{"formula": "NiSbS", "sg": "P213", "case": "(110) surface, ending in S over Ni", "xc": "r2SCAN meta-GGA", "outward displacement of the outermost S atoms relative to the slab centre [angstrom]": -0.29}
{"formula": "C4H6Mn2O6", "sg": "P21/c", "case": "(010) surface, ending in H2O over O", "xc": "r²SCAN+U+rVV10", "outward displacement of the outermost O atoms relative to the slab centre [angstrom]": 0.02}
{"formula": "(10-10) LiBa3N surface", "sg": "P63/mmc", "case": "Li termination above Ba", "xc": "r²SCAN+rVV10", "outward displacement of the outermost Li atoms relative to the slab centre [angstrom]": -0.17}
{"formula": "(111) Co2HfAl surface", "sg": "Fm-3m", "case": "half a layer of Hf termination above Co", "xc": "r2SCAN meta-GGA", "outward displacement of the outermost Hf atoms relative to the slab centre [angstrom]": -0.10}
{"formula": "(0001) Ti8Al4CO3 surface", "sg": "P-3m1", "case": "half a layer of O termination above Ti, Al, Ti, O, Ti, Al and Ti", "xc": "r2SCAN meta-GGA", "outward displacement of the outermost O atoms relative to the slab centre [angstrom]": -0.26}
{"formula": "BaTa2O6", "sg": "Pbam", "case": "(100) surface, ending in O over O and O", "xc": "r2SCAN meta-GGA", "outward displacement of the outermost O atoms relative to the slab centre [angstrom]": -0.08}
{"formula": "(111) double perovskite La2MgPtO6 surface", "case": "O termination above 3 O", "xc": "r2SCAN meta-GGA", "outward displacement of the outermost O atoms relative to the slab centre [angstrom]": -0.34}
{"formula": "Cs2HfI6", "sg": "Fm-3m", "case": "(111) surface, ending in CsI3 over Hf", "xc": "r²SCAN+rVV10", "outward displacement of the outermost I atoms relative to the slab centre [angstrom]": 0.02, "outward displacement of the outermost Cs atoms relative to the slab centre [angstrom]": -0.27}
{"formula": "(001) Ca2MgPt2 surface", "sg": "Immm", "case": "Ca termination above MgPt2", "xc": "r2SCAN meta-GGA", "outward displacement of the outermost Ca atoms relative to the slab centre [angstrom]": -0.16}
{"formula": "(111) Ba2CoUO6 surface", "sg": "Fm-3m", "case": "half a layer of Co termination above BaO3", "xc": "r²SCAN+U", "outward displacement of the outermost Co atoms relative to the slab centre [angstrom]": -0.66}
{"formula": "(10-17) Ta4Nb3 surface", "sg": "R-3m", "case": "Ta4Nb3 termination above Ta4Nb3", "xc": "r2SCAN meta-GGA", "outward displacement of the outermost Ta atoms relative to the slab centre [angstrom]": -0.12, "outward displacement of the outermost Nb atoms relative to the slab centre [angstrom]": -0.10}
{"formula": "(111) L12 UIn3 surface", "case": "UIn3 termination above UIn3", "xc": "r2SCAN meta-GGA", "outward displacement of the outermost U atoms relative to the slab centre [angstrom]": -0.03, "outward displacement of the outermost In atoms relative to the slab centre [angstrom]": 0.16}
{"formula": "(0001) Zr5Sn3P surface", "sg": "P63/mcm", "case": "half a layer of Zr2P termination above Zr3Sn3", "xc": "r2SCAN meta-GGA", "outward displacement of the outermost Zr atoms relative to the slab centre [angstrom]": -0.21, "outward displacement of the outermost P atoms relative to the slab centre [angstrom]": 0.08}
{"formula": "(10-12) Zr3AlC2 MAX phase surface", "sg": "P63/mmc", "case": "half a layer of Al2C2 termination above Zr", "xc": "r2SCAN meta-GGA", "outward displacement of the outermost Al atoms relative to the slab centre [angstrom]": -1.42, "outward displacement of the outermost C atoms relative to the slab centre [angstrom]": -0.35}
{"formula": "(105) ordered MgSe0.8S0.2 surface", "sg": "Immm", "case": "Mg5Se4S termination above Mg5Se4S", "xc": "r2SCAN meta-GGA", "outward displacement of the outermost Mg atoms relative to the slab centre [angstrom]": -0.14, "outward displacement of the outermost Se atoms relative to the slab centre [angstrom]": 0.12, "outward displacement of the outermost S atoms relative to the slab centre [angstrom]": -0.05}
{"formula": "(131) LaCoGe2 surface", "sg": "Cmcm", "case": "Co termination above Ge", "xc": "r2SCAN meta-GGA", "outward displacement of the outermost Co atoms relative to the slab centre [angstrom]": -0.40}
{"formula": "(111) Sr4AlTaO8 surface", "sg": "Cmmm", "case": "half a layer of O termination above 2 Sr", "xc": "r2SCAN meta-GGA", "outward displacement of the outermost O atoms relative to the slab centre [angstrom]": -0.02}
{"formula": "MgNi2O3(O2)", "sg": "Cmcm", "case": "(010) face, MgO2 termination above O", "xc": "r2SCAN meta-GGA", "outward displacement of the outermost Mg atoms relative to the slab centre [angstrom]": -0.34, "outward displacement of the outermost O atoms relative to the slab centre [angstrom]": -0.02}
{"formula": "(10-11) Sc4PtAg2In surface", "sg": "R-3m", "case": "half a layer of In termination above Sc", "xc": "r2SCAN meta-GGA", "outward displacement of the outermost In atoms relative to the slab centre [angstrom]": -0.04}
{"formula": "La3Co2Zn2", "sg": "C2/m", "case": "(20-1) surface, ending in half a plane of La over LaZn", "xc": "r2SCAN meta-GGA", "outward displacement of the outermost La atoms relative to the slab centre [angstrom]": -0.40}
{"formula": "(40-1) Nb2PdSe2S4 surface", "sg": "C2/m", "case": "S termination above S, Nb, Se and Pd", "xc": "r²SCAN+rVV10", "outward displacement of the outermost S atoms relative to the slab centre [angstrom]": -0.60}
{"formula": "(0001) Hf3NbC2N2 surface", "sg": "R-3m", "case": "half a layer of Hf termination above N", "xc": "r2SCAN meta-GGA", "outward displacement of the outermost Hf atoms relative to the slab centre [angstrom]": -0.23}
{"formula": "(001) Ag2Ga2Te3S surface", "sg": "C2", "case": "half a layer of Te termination above Ag", "xc": "r²SCAN+rVV10", "outward displacement of the outermost Te atoms relative to the slab centre [angstrom]": 0.19}
{"formula": "(100) Na2O2·8H2O surface", "sg": "C2/c", "case": "H termination above O", "xc": "r²SCAN+rVV10", "outward displacement of the outermost H atoms relative to the slab centre [angstrom]": -0.23}
{"formula": "(110) Ca3AlO surface", "sg": "Pm-3m", "case": "half a layer of Ca termination above CaAlO", "xc": "r2SCAN meta-GGA", "outward displacement of the outermost Ca atoms relative to the slab centre [angstrom]": -0.33}
{"formula": "(20-1) Cr2TiS4 surface", "sg": "C2/m", "case": "S termination above Cr", "xc": "r2SCAN meta-GGA", "outward displacement of the outermost S atoms relative to the slab centre [angstrom]": -0.02}
{"formula": "(20-1) RbNdW2O8 surface", "sg": "C2/c", "case": "O (out of 3 O) termination above 2 O (out of 3 O), W, O, RbNd, O, W, 3 O, 3 O and W", "xc": "r2SCAN meta-GGA", "outward displacement of the outermost O atoms relative to the slab centre [angstrom]": -0.26}
{"formula": "rock-salt ThC", "sg": "Fm-3m", "case": "(110) surface, ending in ThC over ThC", "xc": "r2SCAN meta-GGA", "outward displacement of the outermost Th atoms relative to the slab centre [angstrom]": -0.05, "outward displacement of the outermost C atoms relative to the slab centre [angstrom]": -0.36}
{"formula": "(131) iron(III) antimonate surface", "sg": "Cmmm", "case": "O termination above O and FeSb", "xc": "r²SCAN+U", "outward displacement of the outermost O atoms relative to the slab centre [angstrom]": 0.09}
{"formula": "(010) Ag2GeS3 surface", "sg": "Cmc21", "case": "Ag2S termination above Ge", "xc": "r2SCAN meta-GGA", "outward displacement of the outermost Ag atoms relative to the slab centre [angstrom]": -0.82, "outward displacement of the outermost S atoms relative to the slab centre [angstrom]": 0.07}
{"formula": "(10-1) YSc2In3Te6 surface", "sg": "C2/m", "case": "2 Te termination above Te", "xc": "r²SCAN+rVV10", "outward displacement of the outermost Te atoms relative to the slab centre [angstrom]": 0.06}
{"formula": "(331) antifluorite dirubidium oxide surface", "sg": "Fm-3m", "case": "Rb termination above O", "xc": "r²SCAN+rVV10", "outward displacement of the outermost Rb atoms relative to the slab centre [angstrom]": 0.04}